Simulation summary

## Ba₆Bi₂AsSe in P2₁/c, No. 14
r2SCAN+rVV10 results
hull distance: 79 meV/atom
cohesive energy: 3.79 eV/atom
density of states at the Fermi level: 0.35 per eV per atom
Sommerfeld constant without mass enhancement: 8.3 mJ/(mol K²)
ρ: 5.29 g cm⁻³
spin-orbit-corrected formation energy per atom: -1.366 eV/atom

## YRuAl4 in Pmma
r2SCAN results
hull distance: 56 meV/atom
cohesive energy: 4.75 eV/atom
density of states at the Fermi level: 0.31 per eV per atom
Sommerfeld constant without mass enhancement: 4.32 mJ/(mol K²)
ρ: 4.57 g cm⁻³

## La₂Pt₃AgZn₄ in P-4m2, No. 115
r2SCAN results
hull distance: 48 meV/atom
cohesive energy: 4.11 eV/atom
density of states at the Fermi level: 0.53 per eV per atom
Sommerfeld constant without mass enhancement: 12.5 mJ/(mol K²)
ρ: 10.46 g cm⁻³
spin-orbit-corrected formation energy per atom: -0.723 eV/atom

## YAu₂Ga in R-3m, No. 166
r2SCAN results
hull distance: 77 meV/atom
cohesive energy: 4.14 eV/atom
density of states at the Fermi level: 0.38 per eV per atom
Sommerfeld constant without mass enhancement: 3.56 mJ/(mol K²)
ρ: 11.42 g cm⁻³
spin-orbit-corrected formation energy per atom: -0.698 eV/atom

## K₂HfIrO₆ in Fm-3m, No. 225
r2SCAN results
hull distance: 0.0 meV/atom
cohesive energy: 5.30 eV/atom
density of states at the Fermi level: 0.11 per eV per atom
Sommerfeld constant without mass enhancement: 2.5 mJ/(mol K²)
ρ: 7.10 g cm⁻³
spin-orbit-corrected formation energy per atom: -2.084 eV/atom

## La₂Pt₃Al₉ in C2/c, No. 15
r2SCAN results
hull distance: 37 meV/atom
cohesive energy: 4.97 eV/atom
density of states at the Fermi level: 0.34 per eV per atom
Sommerfeld constant without mass enhancement: 11.2 mJ/(mol K²)
ρ: 7.39 g cm⁻³
spin-orbit-corrected formation energy per atom: -0.879 eV/atom

## XA-type Fe₂NiAl
r2SCAN results
hull distance: 50 meV/atom
cohesive energy: 4.68 eV/atom
density of states at the Fermi level: 0.31 per eV per atom
Sommerfeld constant without mass enhancement: 2.92 mJ/(mol K²)
ρ: 7.06 g cm⁻³

## La₃YAl₈ in R3m, No. 160
r2SCAN results
hull distance: 13 meV/atom
cohesive energy: 4.26 eV/atom
density of states at the Fermi level: 0.67 per eV per atom
Sommerfeld constant without mass enhancement: 19.1 mJ/(mol K²)
ρ: 4.57 g cm⁻³

## Y₈Au₃Te₄Se in R-3m, No. 166
r2SCAN+rVV10 results
hull distance: 55 meV/atom
cohesive energy: 5.05 eV/atom
density of states at the Fermi level: 0.68 per eV per atom
Sommerfeld constant without mass enhancement: 25.6 mJ/(mol K²)
ρ: 7.20 g cm⁻³
spin-orbit-corrected formation energy per atom: -1.386 eV/atom

## Yb3GaC in Pm-3m
r2SCAN results
hull distance: 112 meV/atom
cohesive energy: 3.60 eV/atom
density of states at the Fermi level: 2.21 per eV per atom
Sommerfeld constant without mass enhancement: 26.05 mJ/(mol K²)
ρ: 8.95 g cm⁻³
spin-orbit-corrected formation energy per atom: -0.359 eV/atom

## Ni₅Zn₄ in I4/mmm, No. 139
r2SCAN results
hull distance: 72 meV/atom
cohesive energy: 3.39 eV/atom
density of states at the Fermi level: 0.56 per eV per atom
Sommerfeld constant without mass enhancement: 11.97 mJ/(mol K²)
ρ: 8.82 g cm⁻³

## La₂Rh₄GeP₃ in P-4m2, No. 115
r2SCAN results
hull distance: 36 meV/atom
cohesive energy: 5.50 eV/atom
density of states at the Fermi level: 0.59 per eV per atom
Sommerfeld constant without mass enhancement: 13.8 mJ/(mol K²)
ρ: 8.20 g cm⁻³

## Rh₄AgZnGa₂ in P4/mmm, No. 123
r2SCAN results
hull distance: 112 meV/atom
cohesive energy: 4.40 eV/atom
density of states at the Fermi level: 0.51 per eV per atom
Sommerfeld constant without mass enhancement: 9.68 mJ/(mol K²)
ρ: 10.78 g cm⁻³

## La₂MnAuN in P4/mmm, No. 123
r2SCAN results
hull distance: 30 meV/atom
cohesive energy: 4.80 eV/atom
density of states at the Fermi level: 0.62 per eV per atom
Sommerfeld constant without mass enhancement: 7.25 mJ/(mol K²)
ρ: 8.42 g cm⁻³
spin-orbit-corrected formation energy per atom: -0.951 eV/atom

## La₂PdAu₃Sn₄ in P-4m2, No. 115
r2SCAN results
hull distance: 20 meV/atom
cohesive energy: 4.24 eV/atom
density of states at the Fermi level: 0.43 per eV per atom
Sommerfeld constant without mass enhancement: 10.0 mJ/(mol K²)
ρ: 10 g cm⁻³
spin-orbit-corrected formation energy per atom: -0.723 eV/atom

## PuFeH5 in Immm
r2SCAN results
hull distance: 65 meV/atom
cohesive energy: 3.07 eV/atom
density of states at the Fermi level: 0.44 per eV per atom
Sommerfeld constant without mass enhancement: 7.35 mJ/(mol K²)
ρ: 9.08 g cm⁻³
spin-orbit-corrected formation energy per atom: -0.273 eV/atom

## CrNi₂Ir in Pmm2, No. 25
r2SCAN results
hull distance: 83 meV/atom
cohesive energy: 5.02 eV/atom
density of states at the Fermi level: 0.91 per eV per atom
Sommerfeld constant without mass enhancement: 8.52 mJ/(mol K²)
ρ: 12.5 g cm⁻³
spin-orbit-corrected formation energy per atom: -0.046 eV/atom

## Sr₂PtZn₂ in C2/m, No. 12
r2SCAN results
hull distance: 11 meV/atom
cohesive energy: 3.00 eV/atom
density of states at the Fermi level: 0.60 per eV per atom
Sommerfeld constant without mass enhancement: 7.05 mJ/(mol K²)
ρ: 6.44 g cm⁻³
spin-orbit-corrected formation energy per atom: -0.538 eV/atom

## CaMgAg₄In₂ in R-3m, No. 166
r2SCAN results
hull distance: 62 meV/atom
cohesive energy: 2.73 eV/atom
density of states at the Fermi level: 0.34 per eV per atom
Sommerfeld constant without mass enhancement: 6.40 mJ/(mol K²)
ρ: 7.44 g cm⁻³

## Sr2In5Ga3 in P-4m2
r2SCAN results
hull distance: 24 meV/atom
cohesive energy: 2.82 eV/atom
density of states at the Fermi level: 0.21 per eV per atom
Sommerfeld constant without mass enhancement: 4.9 mJ/(mol K²)
ρ: 6.12 g cm⁻³

## Mg₂Pt₃Zn₂ in C2/m, No. 12
r2SCAN results
hull distance: 78 meV/atom
cohesive energy: 4.01 eV/atom
density of states at the Fermi level: 0.30 per eV per atom
Sommerfeld constant without mass enhancement: 4.90 mJ/(mol K²)
ρ: 11.17 g cm⁻³
spin-orbit-corrected formation energy per atom: -0.628 eV/atom

## BaRuIrP₂ in I-4m2, No. 119
r2SCAN results
hull distance: 0.0 meV/atom
cohesive energy: 5.52 eV/atom
density of states at the Fermi level: 0.33 per eV per atom
Sommerfeld constant without mass enhancement: 3.85 mJ/(mol K²)
ρ: 8.16 g cm⁻³
spin-orbit-corrected formation energy per atom: -1.063 eV/atom

## Sr₂NiPtZn₆ in Fm-3m, No. 225
r2SCAN results
hull distance: 79 meV/atom
cohesive energy: 2.61 eV/atom
density of states at the Fermi level: 0.31 per eV per atom
Sommerfeld constant without mass enhancement: 7.3 mJ/(mol K²)
ρ: 6.48 g cm⁻³
spin-orbit-corrected formation energy per atom: -0.334 eV/atom

## NaPu₃Br₈ in R-3m, No. 166
r2SCAN+rVV10 results
hull distance: 30 meV/atom
cohesive energy: 3.87 eV/atom
density of states at the Fermi level: 0.60 per eV per atom
Sommerfeld constant without mass enhancement: 16.9 mJ/(mol K²)
ρ: 5.76 g cm⁻³
spin-orbit-corrected formation energy per atom: -1.794 eV/atom